Task: estimate the PET-OMAD-S (machine-learned potential) result for Cd2 P1 Pb1 Sb3 Sn1 (P1, No. 1).
Answer: conventional cell volume (Z = 1) 258.5 Å³

Task: estimate the MACE-MPA-0 (machine-learned potential) result for MnNi (R-3m).
Answer: conventional cell volume (hexagonal axes, Z = 3) 68.50 Å³ and volume per atom 11.42 Å³

Task: estimate the r²SCAN result for Ag8 Br1 Cl1 (Amm2, No. 38).
Answer: conventional cell volume 415.4 Å³ and number of formula units Z 2

Q: What does r2SCAN+D3(BJ) give for stannic selenide (C2221, No. 20) (remark: doubtful: it relaxed to a cell whose proportions differ from the given one's by over 8%)?
A: The conventional cell volume (24 atoms) is 807.4 Å³.

Q: What does PBEsol give for Cd3 S2 Se1 (P-3m1, No. 164)?
A: The conventional cell volume (6 atoms) is 123.1 Å³.

Task: estimate the optB86b-vdW result for Na2Mg(CO3)2 (R-3).
Answer: conventional cell volume (hexagonal axes) 346.5 Å³ and number of formula units Z 3

Task: estimate the PBEsol result for AlB2-type TaB2 (P6/mmm).
Answer: conventional cell volume 27.15 Å³ and number of formula units Z 1

Task: estimate the PBE result for Br1 Cl1 Tl2 (P4/mmm, No. 123).
Answer: conventional cell volume 127.6 Å³ and number of formula units Z 1

Task: estimate the PBEsol result for As1 Se1 V2 (P21/m, No. 11).
Answer: conventional cell volume (8 atoms) 119.6 Å³

Task: estimate the optB88-vdW result for rock-salt hafnium(III) nitride (Fm-3m, No. 225).
Answer: conventional cell volume 92.73 Å³ and number of formula units Z 4

Q: What does PBEsol give for Pb1 Se1 Sn1 Te1 (Pmm2, No. 25)?
A: The conventional cell volume is 122.3 Å³, the number of formula units Z is 1 and the volume per atom is 30.58 Å³.

Q: What does PBEsol give for ilmenite-type lithium metaniobate (R-3, No. 148)?
A: The conventional cell volume (hexagonal axes, Z = 6) is 330.4 Å³.